At the r2SCAN + SOC level, free carriers (electrons) in CdTe2Zn [P-4m2, tetragonal] shows a peak thermoelectric power factor per relaxation time at room temperature of 1.2 ×10¹⁰ W/(m K² s), a peak thermoelectric power factor per relaxation time at 600 K of 3.5 ×10¹⁰ W/(m K² s) and a peak thermoelectric power factor per relaxation time at 900 K of 11 ×10¹⁰ W/(m K² s). According to r2SCAN with HSE06 band edges, Se_Zn in Be2Se3Zn [Cc, monoclinic] has a N_unpaired (q = +2) of 0.00, a N_unpaired (q = +1) of 1, a N_unpaired (q = 0) of 0.00, a N_unpaired (q = -1) of 1 and a N_unpaired (q = -2) of 0.00. According to r2SCAN+rVV10, C10H6CaN4O4 [I4_1/amd, tetragonal] has a single-layer strain on separation from the parent crystal of -0.4 %, a bulk interlayer spacing of 6.35 Å and a shortest interlayer contact of 2.40 Å. At the PET-OMat-S (machine-learned potential) level, zinc silicon diarsenide [R3m, rhombohedral] shows a volume of 22.6 Å³ per atom. According to r2SCAN+rVV10, NbPdSe5 [Cmcm, orthorhombic] has a σ_abs/V for a small spherical nanoparticle in water at λ = 400–700 nm of 18 μm²/μm³ and a σ_abs/V for a small spherical nanoparticle in water at λ = 700–1350 nm of 5.1 μm²/μm³. At the r2SCAN+U level, a Ba2CoO6Ru(110) slab [C2/m, monoclinic] (outermost layer half a layer of Co, subsurface Ba, from the bulk band edges) shows a surface IP of 3.99 eV. According to r²SCAN, Y2InC [P63/mmc] has a real part of the dielectric function at 633 nm of 0.09 and an imaginary relative permittivity (2nk) at 633 nm of 9.5. At the r²SCAN level, CRh3Zn [Pm-3m, cubic] shows an intraband plasma frequency of 4.13 eV, an rms electron group velocity at E_F of 3.49 ×10⁵ m/s and an electrical resistivity times electron MFP of 10.5 ×10⁻¹⁶ Ω m². According to mTASK, LiCdTeI [R3m] has a m_e* of 0.20 m_0. At the r2SCAN+rVV10 level, Er6CoBr10 [P-1] shows a volume of 29.1 Å³ per atom. According to r2SCAN+U, Br4I2PuTl2 [C2/m, monoclinic] has a magnitude of the Pu spin magnetic moment with spin-orbit coupling of 3.90 μ_B. According to r2SCAN+rVV10, CuF7Hf [P2_1, monoclinic] has a maximum magnetic moment on an individual atom of 1.26 μ_B and an energy of the lowest non-ferromagnetic order relative to the ferromagnetic state of -2 meV per magnetic atom. At the PET-OMat-S (machine-learned potential) level, Al4InSb5 [I-4, tetragonal] shows a volume of 31.4 Å³ per atom. According to r2SCAN+rVV10, Cs2NaSe4Ta [Fddd, orthorhombic] has an electric field gradient V_zz at Se of 0.89 ×10²¹ V/m² and a selenium electric field gradient (EFG) asymmetry parameter of 0.64. According to r²SCAN, GaHfSe [P4/nmm, tetragonal] has a Ga-4s N(E_F) per eV per Ga atom of 0.025, a Ga-4p N(E_F) per eV per Ga atom of 0.40, a Hf-5d N(E_F) per eV per Hf atom of 0.66 and a Se-4p N(E_F) per eV per Se atom of 0.12. At the r²SCAN level, Pd3Pt4In [I4/mmm] shows a σ_abs/V for a small spherical nanoparticle in water at λ = 400–700 nm of 14 μm²/μm³ and a σ_abs/V for a small spherical nanoparticle in water at λ = 700–1350 nm of 3.0 μm²/μm³.